Simulation summary

compound & symmetry & system & experiment & method & result \\
\hline
Ba2Au3In4Bi & P-4m2 & - & - & r2SCAN meta-GGA & resistivity times mean free path along worst axis 71.6 ×10⁻¹⁶ Ω m² \\
Ca-Hf-Ir compound CaHf$_{2}$Ir$_{2}$ & I4/mmm & - & - & r2SCAN meta-GGA & resistivity times mean free path, ρλ (along c) 12.73 10⁻¹⁶ Ω m² \\
barium lanthanum tantalum oxide Ba$_{2}$LaTaO$_{6}$ & C2/m & - & - & r2SCAN meta-GGA & volume 16 Å³ per atom \\
indium molybdenum oxide In$_{3}$MoO$_{6}$ & R3 & - & - & r2SCAN+U & density 7.05 g/cm³; energy above competing phases 32 meV/atom \\
yttrium zirconium sulfide Y$_{2}$Zr$_{2}$S$_{7}$ & Imm2 & - & - & HSE06 hybrid DFT & computed least direct gap 0.74 eV; computed band gap with spin-orbit coupling 0.58 eV; computed least direct gap with spin-orbit coupling 0.73 eV \\
Ti$_{2}$VO$_{6}$H & P2$_{1}$/c & - & - & r2SCAN+U & electrons per atom (filled shells, H 1s) 0.3; band centre from the valence band top (filled shells, H 1s) -8.06 eV \\
V-In compound V$_{5}$In & Cmmm & - & - & r2SCAN meta-GGA & volume 15 Å³ per atom \\
Sr3PtGa3Ge2 & P-62m & - & - & r2SCAN meta-GGA & field gradient Vzz (Sr) 2.35 ×10²¹ V/m²; field gradient's asymmetry (Sr) 0.83; quadrupole coupling size (Sr) 17.3 MHz; highest NQR line (Sr) 2.72 MHz; field gradient Vzz (Ga) -6.10 ×10²¹ V/m²; field gradient's asymmetry (Ga) 0.35 \\
Ti5Ir6Ga & Immm & - & - & r2SCAN meta-GGA & log moment slope with log volume 0.87; hydrostatic bulk modulus 246 GPa \\
double perovskite strontium yttrium tantalate & - & at 300 kelvin & - & r2SCAN meta-GGA & lattice thermal conductivity within one 100 nm grain (a) 2.4 W/(m K); lattice thermal conductivity within one 100 nm grain (b) 2.3 W/(m K); lattice thermal conductivity within one 100 nm grain (c) 2.5 W/(m K) \\
beryllium zinc sulfide BeZn$_{4}$S$_{5}$ & I$\bar{4}$m2 & - & - & PBEsol+U & volume 17 Å³ per atom \\
CaBiUO2 & I4mm & - & - & r2SCAN meta-GGA & net spin moment (with spin-orbit coupling) 1.77 μB per formula unit \\
CuBa$_{2}$PO & P2$_{1}$/m & - & - & r2SCAN meta-GGA & vibrational free energy (50 K) 29 meV/atom; vibrational free energy (100 K) 24 meV/atom; vibrational free energy (200 K) 2 meV/atom; vibrational free energy (298 K) -31 meV/atom; vibrational free energy (600 K) -174 meV/atom; vibrational free energy (1000 K) -423 meV/atom \\
Hf$_{2}$TaS$_{4}$Se$_{2}$ & P3m1 & - & - & r2SCAN+D3(BJ) & computed band gap 0.0 eV \\
graphitic zinc(II) oxide & - & - & ZnO (hexagonal (C6v), P63mc): electron mass = 0.28 m_e (single crystal) & r2SCAN meta-GGA & mean electron mass 0.22 electron masses \\
rubidium indium chromium iodide Rb$_{2}$InCrI$_{6}$ & I4/m & - & - & HSE06 hybrid DFT & sizes of the largest moments within atomic spheres (Cr) 3.74 μB; sizes of the largest moments within atomic spheres (In) 0.20 μB \\